Simulation summary

- Pd5Ag4 in I4/m: r²SCAN electronic density of states near the Fermi level (within about 0.2 eV) 0.585 states/eV per atom
- AgPN2 in I-42d: optB88-vdW mean atomic volume 11.3 Å3/atom
- W4Mo3Te6S8 in R3: r2SCAN+rVV10 crystal density 7.43 g/cm^3, E_compound − E_competing phases 49 meV per atom, cohesive energy Ec 4.95 eV atom⁻¹
- Cu2CdGeTe2Se2 in Fmm2, point defect Mg_Cu: HSE (0/+1) donor level above the valence band 0.59 eV, (0/+1) donor level below the conduction band 0.02 eV